First-principles data

Task: estimate the DFT-r2SCAN result for CsGdS₄Si (No. 19).
Answer: density ρ 3.84 g/cc, E_hull (compound itself excluded from the hull) -50 meV atom⁻¹ and E_coh 4.69 eV/atom
In the lab, CsGdS4Si (orthorhombic) shows a density of 3.922 g/cm³ (X-ray density).

Task: estimate the DFT-r2SCAN result for CaDy3Ni6P6O2 (Pmma).
Answer: density ρ 7.09 g/cc, E_hull (compound itself excluded from the hull) 17 meV atom⁻¹ and electronic DOS g(E_F) 0.41 per eV per atom

Task: estimate the DFT-r2SCAN result for F₆ScY (No. 225).
Answer: density ρ 2.79 g/cc, E_hull (compound itself excluded from the hull) 53 meV atom⁻¹ and E_coh 6.00 eV/atom

Q: What does DFT-PBEsol give for AlB2-type ZrB2 (P6/mmm)?
A: The density ρ is 6.20 g/cc, the E_hull (compound itself excluded from the hull) is -287 meV atom⁻¹ and the electronic DOS g(E_F) is 0.09 per eV per atom.
Experimentally, it has a density of 6.12 g/cm³ (hexagonal).